DFT results

At the r²SCAN level, the (101) surface of Ni3Pt (Pmmm) shows a surface energy γ of 1.83 J/m^2.
According to r²SCAN, TiSiC2 (P-4m2) has an a-axis length of 3.189 Å, a c lattice constant of 4.617 Å, a ρ of 3.535 g/cm3 and an average nearest-neighbor distance of 1.941 Å.
At the PBEsol level, B2 ScIr (Pm-3m) shows a shear modulus (VRH average) of 50.04 GPa, a Young's modulus (Voigt–Reuss–Hill average) of 137.7 GPa, an elastic stiffness constant C$_{11}$ of 210.7 GPa, an elastic stiffness constant C$_{12}$ of 170.9 GPa, an elastic stiffness constant C$_{44}$ of 91.12 GPa and a Hill-averaged Poisson ratio of 0.375.
According to r²SCAN with HSE06 band edges, the Tl$_\text{Li}$ defect in tetragonal TlLi$_{5}$O$_{4}$ (P4$_{2}$/nmc, No. 137) (site 8f at 0.12 0.88 0.25) (remark: further charges may be stable) has a number of unpaired spins in charge state +2 of 0.00, a number of unpaired spins in charge state +1 of 1 and a number of unpaired spins in charge state 0 of 0.00.
According to r²SCAN, Zr5Ge2Bi2 (Cmce) has an elastic tensor component C$_{44}$ of 42.2 GPa, an elastic tensor component C$_{55}$ of 58.6 GPa and an elastic tensor component C$_{66}$ of 8.5 GPa.
According to r²SCAN with HSE06's shift, (La$_{2}$O$_{3}$)$_{0.709}$(ZrO$_{2}$)$_{0.291}$ glass (remark: a learned potential made the glass) has a calculated Tauc-plot optical bandgap of 4.968 eV and a refractive index n at λ = 633 nm of 2.107.
At the r²SCAN+rVV10 level, rhombohedral C$_{18}$H$_{6}$Mg$_{3}$O$_{12}$ (R$\bar{3}$, No. 148) shows a K/G of 3.09, a compressional wave velocity of 7.06 km/s, a shear-wave speed c$_{s}$ of 3.35 km/s, an average sound velocity of 3.77 km/s, a Debye characteristic temperature of 530 K and a κ$_{min}$ of 1.7 W m-1 K-1.
At the r²SCAN level, tetragonal AgSb$_{2}$F$_{11}$ (I4/mcm, No. 140) shows an in-plane (ab) hole effective mass of 17 m_0 and a hole effective mass along the c axis of 9.6 m_0.